compound & symmetry & functional & remark & result \\
\hline
BiOI & Pnma & r²SCAN & - & unit cell volume (12 atoms) 319.6 Å³; volume per atom 26.63 Å³ \\
MnV2O4 & Fd-3m & HSE06+D3 & D3 may have made this false & unit cell volume 599.8 Å³; number of formula units Z 8; volume per atom 10.71 Å³ \\
InN$_{3}$Y$_{2}$ & Pmmm & DFT-LDA & - & unit cell volume (Z = 2) 161.7 Å³ \\
Pd3V2S8 & P-3m1 & rVV10 & - & unit cell volume 299.1 Å³; number of formula units Z 1 \\
Al$_{4}$NiRu$_{3}$ & Pmmm & r²SCAN & - & unit cell volume (Z = 1) 103.3 Å³ \\
In$_{2}$O$_{4}$Sr & Pnma & r²SCAN & - & unit cell volume 372.1 Å³; number of formula units Z 4 \\
O$_{7}$Ti$_{2}$Tl$_{2}$ & C2 & HSE & - & unit cell volume 361.5 Å³; number of formula units Z 2 \\
ordered WS$_{1.5}$Se$_{0.5}$ & Pm & MACE-MPA-0+D3(BJ) (machine-learned potential) & - & unit cell volume 109.7 Å³; number of atoms in the cell 6; volume per atom 18.28 Å³ \\
Ge$_{4}$Ni$_{3}$Pt & Pm & GGA-PBEsol & - & unit cell volume 112.1 Å³; number of atoms in the cell 8; volume per atom 14.01 Å³ \\
In$_{2}$LaMgPd$_{4}$ & R$\bar{3}$m & r²SCAN & - & unit cell volume (hexagonal axes, 24 atoms) 469.4 Å³; volume per atom 19.56 Å³ \\
LiWSb2O8 & Cmmm & r2SCAN+U & - & unit cell volume (Z = 2) 271.2 Å³; volume per atom 11.30 Å³ \\
YAgSTe & Pmm2 & SCAN & - & unit cell volume (4 atoms) 102.4 Å³ \\